HSE06 + SOC gives mobile electrons in TlPt2Se3 in P-3m1, #164 a Seebeck coefficient at 600 K and a carrier concentration of 1e+18 cm⁻³ of -654 μV K⁻¹, a Seebeck coefficient at 600 K and a carrier concentration of 1e+19 cm⁻³ of -457 μV K⁻¹, a Seebeck coefficient at 600 K and a carrier concentration of 1e+20 cm⁻³ of -264 μV K⁻¹ and a Seebeck coefficient at 600 K and a carrier concentration of 1e+21 cm⁻³ of -101 μV K⁻¹.
HSE06 + SOC gives holes in La2WN4 in Fddd a Seebeck coefficient at 600 K and a carrier concentration of 1e+18 cm⁻³ of 738 μV K⁻¹, a Seebeck coefficient at 600 K and a carrier concentration of 1e+19 cm⁻³ of 540 μV K⁻¹, a Seebeck coefficient at 600 K and a carrier concentration of 1e+20 cm⁻³ of 345 μV K⁻¹ and a Seebeck coefficient at 600 K and a carrier concentration of 1e+21 cm⁻³ of 167 μV K⁻¹.
HSE06 + SOC gives free holes in Tl2HgSiSe4 in I-42m, #121 a Seebeck coefficient at 600 K and a carrier concentration of 1e+18 cm⁻³ of 570 μV K⁻¹, a Seebeck coefficient at 600 K and a carrier concentration of 1e+19 cm⁻³ of 372 μV K⁻¹, a Seebeck coefficient at 600 K and a carrier concentration of 1e+20 cm⁻³ of 180 μV K⁻¹ and a Seebeck coefficient at 600 K and a carrier concentration of 1e+21 cm⁻³ of 55 μV K⁻¹.
HSE06 + SOC predicts that free holes in Cd(CH4N2S)2(SCN)2·2H2O in P-1, #2 (remark: The holes are so heavy that they may hop rather than move in bands, which the calculation assumes) has a Seebeck coefficient at 600 K and a carrier concentration of 1e+18 cm⁻³ of 733 μV K⁻¹, a Seebeck coefficient at 600 K and a carrier concentration of 1e+19 cm⁻³ of 535 μV K⁻¹, a Seebeck coefficient at 600 K and a carrier concentration of 1e+20 cm⁻³ of 335 μV K⁻¹ and a Seebeck coefficient at 600 K and a carrier concentration of 1e+21 cm⁻³ of 128 μV K⁻¹.
r²SCAN + SOC gives holes in ThAl4C4 in I4/m (remark: The undoped crystal's own electrons and holes change the coefficient by 10 μV/K or more up to 10¹⁹ per cm³ at 300 K, up to 10²⁰ at 600 K and up to 10²⁰ at 900 K, and the second set's often at heavier doping and lower temperature too. Those values, of which some even have their sign reversed, hang on the gap, and on giving electrons and holes the same relaxation time. r2SCAN usually makes a gap too narrow. HSE06 gives these bands a gap of 0.35 eV) a Seebeck coefficient at 600 K and a carrier concentration of 1e+18 cm⁻³ of -86 μV K⁻¹, a Seebeck coefficient at 600 K and a carrier concentration of 1e+19 cm⁻³ of -49 μV K⁻¹, a Seebeck coefficient at 600 K and a carrier concentration of 1e+20 cm⁻³ of 184 μV K⁻¹ and a Seebeck coefficient at 600 K and a carrier concentration of 1e+21 cm⁻³ of 122 μV K⁻¹.
HSE06 + SOC predicts that free holes in Ge7Si25 in P1, #1 has a Seebeck coefficient at 600 K and a carrier concentration of 1e+18 cm⁻³ of 586 μV K⁻¹, a Seebeck coefficient at 600 K and a carrier concentration of 1e+19 cm⁻³ of 390 μV K⁻¹, a Seebeck coefficient at 600 K and a carrier concentration of 1e+20 cm⁻³ of 204 μV K⁻¹ and a Seebeck coefficient at 600 K and a carrier concentration of 1e+21 cm⁻³ of 61 μV K⁻¹.
r²SCAN + SOC predicts that free holes in cadmoindite (CdIn2S4) has a Seebeck coefficient at 600 K and a carrier concentration of 1e+18 cm⁻³ of 797 μV K⁻¹, a Seebeck coefficient at 600 K and a carrier concentration of 1e+19 cm⁻³ of 599 μV K⁻¹, a Seebeck coefficient at 600 K and a carrier concentration of 1e+20 cm⁻³ of 401 μV K⁻¹ and a Seebeck coefficient at 600 K and a carrier concentration of 1e+21 cm⁻³ of 204 μV K⁻¹.
HSE06 + SOC gives holes in KCuZrS3 in Cmcm a Seebeck coefficient at 600 K and a carrier concentration of 1e+18 cm⁻³ of 590 μV K⁻¹, a Seebeck coefficient at 600 K and a carrier concentration of 1e+19 cm⁻³ of 392 μV K⁻¹, a Seebeck coefficient at 600 K and a carrier concentration of 1e+20 cm⁻³ of 199 μV K⁻¹ and a Seebeck coefficient at 600 K and a carrier concentration of 1e+21 cm⁻³ of 65 μV K⁻¹.
r²SCAN + SOC gives free holes in Sr2CaP2 in Cmc21, #36 a Seebeck coefficient at 600 K and a carrier concentration of 1e+18 cm⁻³ of 619 μV K⁻¹, a Seebeck coefficient at 600 K and a carrier concentration of 1e+19 cm⁻³ of 422 μV K⁻¹, a Seebeck coefficient at 600 K and a carrier concentration of 1e+20 cm⁻³ of 233 μV K⁻¹ and a Seebeck coefficient at 600 K and a carrier concentration of 1e+21 cm⁻³ of 81 μV K⁻¹.
HSE06 + SOC predicts that electrons in orthorhombic BaSi2 in Pnma has a Seebeck coefficient at 600 K and a carrier concentration of 1e+18 cm⁻³ of -668 μV K⁻¹, a Seebeck coefficient at 600 K and a carrier concentration of 1e+19 cm⁻³ of -470 μV K⁻¹, a Seebeck coefficient at 600 K and a carrier concentration of 1e+20 cm⁻³ of -283 μV K⁻¹ and a Seebeck coefficient at 600 K and a carrier concentration of 1e+21 cm⁻³ of -129 μV K⁻¹.
HSE06 + SOC predicts that free holes in Bi3InS6 in R3m, #160 has a Seebeck coefficient at 600 K and a carrier concentration of 1e+18 cm⁻³ of 554 μV K⁻¹, a Seebeck coefficient at 600 K and a carrier concentration of 1e+19 cm⁻³ of 358 μV K⁻¹, a Seebeck coefficient at 600 K and a carrier concentration of 1e+20 cm⁻³ of 178 μV K⁻¹ and a Seebeck coefficient at 600 K and a carrier concentration of 1e+21 cm⁻³ of 103 μV K⁻¹.
HSE06 + SOC gives mobile electrons in CuAuAl2O4 in P-6m2, #187 a Seebeck coefficient at 600 K and a carrier concentration of 1e+18 cm⁻³ of -577 μV K⁻¹, a Seebeck coefficient at 600 K and a carrier concentration of 1e+19 cm⁻³ of -380 μV K⁻¹, a Seebeck coefficient at 600 K and a carrier concentration of 1e+20 cm⁻³ of -195 μV K⁻¹ and a Seebeck coefficient at 600 K and a carrier concentration of 1e+21 cm⁻³ of -90 μV K⁻¹.
r²SCAN + SOC predicts that mobile electrons in gamma-Sr2GeSe4 has a Seebeck coefficient at 600 K and a carrier concentration of 1e+18 cm⁻³ of -487 μV K⁻¹, a Seebeck coefficient at 600 K and a carrier concentration of 1e+19 cm⁻³ of -292 μV K⁻¹ and a Seebeck coefficient at 600 K and a carrier concentration of 1e+20 cm⁻³ of -121 μV K⁻¹.
r²SCAN + SOC predicts that free holes in MgZnO2 in P3m1, #156 has a Seebeck coefficient at 600 K and a carrier concentration of 1e+18 cm⁻³ of 763 μV K⁻¹, a Seebeck coefficient at 600 K and a carrier concentration of 1e+19 cm⁻³ of 565 μV K⁻¹, a Seebeck coefficient at 600 K and a carrier concentration of 1e+20 cm⁻³ of 368 μV K⁻¹ and a Seebeck coefficient at 600 K and a carrier concentration of 1e+21 cm⁻³ of 175 μV K⁻¹.
HSE06 + SOC gives free holes in PdSO4 in C2/c, #15 (remark: The holes are so heavy that they may hop rather than move in bands, which the calculation assumes) a Seebeck coefficient at 600 K and a carrier concentration of 1e+18 cm⁻³ of 809 μV K⁻¹, a Seebeck coefficient at 600 K and a carrier concentration of 1e+19 cm⁻³ of 610 μV K⁻¹, a Seebeck coefficient at 600 K and a carrier concentration of 1e+20 cm⁻³ of 412 μV K⁻¹ and a Seebeck coefficient at 600 K and a carrier concentration of 1e+21 cm⁻³ of 212 μV K⁻¹.
r²SCAN + SOC predicts that mobile electrons in K3Rh(C2O4)2Cl2·4H2O in C2/m, #12 (remark: The electrons are so heavy that they may hop rather than move in bands, which the calculation assumes) has a Seebeck coefficient at 600 K and a carrier concentration of 1e+18 cm⁻³ of -744 μV K⁻¹, a Seebeck coefficient at 600 K and a carrier concentration of 1e+19 cm⁻³ of -546 μV K⁻¹, a Seebeck coefficient at 600 K and a carrier concentration of 1e+20 cm⁻³ of -346 μV K⁻¹ and a Seebeck coefficient at 600 K and a carrier concentration of 1e+21 cm⁻³ of -132 μV K⁻¹.